Calculated properties

compound	theory	interface energy [J/m²]
Ti3SiC2 on CdSe(10-10)	r²SCAN	-1.04
rhenium/InGaAs$_2$(001)	r²SCAN	1.37
chromium diphosphide/zinc oxide (10$\bar{1}$0)	r²SCAN	1.48
lutetium/boron arsenide (001)	r²SCAN	-1.83
VCoSi on 3C-SiC(001)	r²SCAN	2.62
dysprosium/cadmium telluride (001)	r²SCAN	-1.86
Bi on AlN(0001)	r²SCAN	1.97
Nb2AlC on GaAs(001)	r²SCAN	0.64
dimolybdenum boride/AlGaSb$_2$(001)	r²SCAN	1.60
ruthenium aluminide/aluminum nitride (0001)	r²SCAN	2.46
diyttrium carbide/InAlAs$_2$(001)	r²SCAN	-1.87
YAu/3C-SiC(110)	r²SCAN	1.83
LaCu$_2$/Ga$_2$AsP(001)	r²SCAN	-1.15
gadolinium monosilicide/cadmium sulfide (0001)	r²SCAN	-1.42
IrO2 on InGaAs2(110)	r²SCAN	-1.50
rhenium monosilicide/O-terminated diamond(110)	r²SCAN	-1.27
NiGa/InAlP$_2$(001)	r²SCAN	0.700
niobium/Ga$_2$AsP(110)	r²SCAN	0.13
Ti$_2$Pd/SiGe(001)	r²SCAN	0.03
nickel disilicide/boron arsenide (001)	r²SCAN	1.03
Pt$_5$Ga$_3$/gallium nitride (000$\bar{1}$)	r²SCAN	1.12
scandium arsenide/3C-SiC(110)	r²SCAN	2.48
strontium monosilicide/silicon(110), with Cl segregation	r²SCAN	-0.33
Hf$_5$Si$_3$/silicon(001), with As segregation	r²SCAN	0.85
NbRh3 on ZnO(000-1)	r²SCAN	1.08
ZrIr$_3$/beryllium telluride (001)	r²SCAN	1.00
Ti$_5$Sn$_3$/4H-SiC(000$\bar{1}$)	r²SCAN	1.40
NbS on Si(001)	r²SCAN	0.74
tantalum/zinc selenide (001)	r²SCAN	0.68
rhodium/β-Ga$_2$O$_3$(001)	r²SCAN	2.33
Gd$_3$Si$_5$/gallium nitride (0001)	r²SCAN	0.34
Au$_2$Pb/SiGe(001)	r²SCAN	0.45